DFT results

monoclinic CrTi2S4 (chromium titanium sulfide) (space group C2/m, #12) / r2SCAN / maximum spin moment within an atomic sphere: 3.10 μB
YFe4P12 (space group Im-3), Fe and Y on each other's sites, charge: 0 / r2SCAN / close anti-site pair energy: 6.64 eV
tetragonal intermetallic Sc2CoCu2 (space group I4/mmm, #139) / r2SCAN / plasma frequency: 3.91 eV / Fermi-surface rms average of v_F: 4.87 ×10⁵ m/s / interconnect figure of merit ρλ: 16.4 ×10⁻¹⁶ Ω m² / lowest plasma frequency ω_p: 3.01 eV / ω_p,max: 4.29 eV / best-axis ρλ: 14.0 ×10⁻¹⁶ Ω m²
K3CaNp2O9 (space group P-3m1) / r2SCAN / net spin moment: 0.00 μB per atom
magnesium metagermanate ilmenite, Ge vacancy (V_Ge) / r²SCAN with HSE06 band edges / E(-3/-4) - E_VBM: 4.54 eV / E_CBM - E(-3/-4): 1.40 eV
orthorhombic CuFeO5P (space group Pnma, #62) / r²SCAN+U / formation energy per atom: -1.87 eV per atom
orthorhombic YAuSnTe3 (yttrium gold tin telluride) (space group Pnma, #62) / r²SCAN+rVV10 / volume per atom: 29.5 Å^3/atom
tetragonal PbPdCl4 (lead palladium chloride) (space group I-4m2, #119) / r²SCAN+rVV10 / mean Pb Bader volume: 22.9 Å3 / mean Pd Bader volume: 22.0 Å3 / mean Cl Bader volume: 28.9 Å3
amorphous tungsten-niobium (63 at.% W and 37 at.% Nb) / r2SCAN (remark: a learned potential made the glass) / density: 14.457 g cm⁻³ / mean coordination number (MCN): 12.857 / bond length (mean): 2.940 Å / energy of formation from the elements: 0.314 eV per atom
YAgAu (space group Cmcm) / r2SCAN / unscreened Drude plasma energy: 4.41 eV / minimum unscreened plasma energy over polarizations: 4.32 eV / lowest-energy plasmon: 10.94 eV / percentage of solar radiation absorbed by an opaque slab: 48 % / visible light transmittance of a 10 nm film: 27 % / width of the hyperbolic region: 0.00 eV
monoclinic intermetallic Sr3Ca2Pt2 (space group C2/c, #15) / r2SCAN / V_zz at the Ca nucleus: -3.14 ×10²¹ V/m² / asymmetry parameter η of the Ca EFG tensor: 0.41 / absolute value of the nuclear quadrupole coupling constant of calcium: 3.10 MHz / highest nuclear quadrupole resonance frequency of calcium: 0.653 MHz
monoclinic La5S6 (lanthanum sulfide) (space group C2/m, #12) / r²SCAN+rVV10 / unscreened Drude plasma energy: 3.60 eV / minimum unscreened plasma energy over polarizations: 3.21 eV / lowest-energy plasmon: 1.71 eV / width of the transparency window above the plasmon: 0.25 eV / percentage of solar radiation absorbed by an opaque slab: 61 % / visible light transmittance of a 10 nm film: 82 %